DFT results

- Ca3La8N9H2 [C2/m]: r²SCAN+rVV10 volume of the conventional unit cell 782.8 Å³, number of atoms in the cell 44
- Nb4Zn3Al6Si3 [No. 25]: PBEsol unit cell volume 240.2 Å³, number of atoms in the cell 16
- SrCu3Al2 [No. 191]: HSE06 volume of the conventional unit cell (6 atoms) 105.7 Å³
- RbAg2SbTe4 [No. 121]: LDA volume of the unit cell (Z = 2) 541.4 Å³
- face-centered cubic Ir: PW91 unit cell volume (4 atoms) 58.36 Å³
- BiSeCl [No. 62]: r²SCAN+rVV10 volume of the unit cell 334.8 Å³, number of formula units Z 4
- UMoO5 [No. 15]: r²SCAN+U unit cell volume (Z = 4) 382.5 Å³
- MnBe4Al [No. 186]: r2SCAN unit-cell volume 114.5 Å³, number of atoms in the cell 12
- cadmium thiogallate (CdGa2S4): revTPSS unit cell volume 320.7 Å³, number of formula units Z 2
- WPd2In [P4/mmm]: HSE12s+SOC unit cell volume (4 atoms) 64.04 Å³, volume per atom 16.01 Å³
- V2NiCu [P4/mmm]: r²SCAN+rVV10 cell volume V 47.29 Å³, number of atoms in the cell 4
- huntite-type YAl3(BO3)4: r2SCAN unit cell volume (hexagonal axes, 60 atoms) 539.4 Å³, volume per atom 8.990 Å³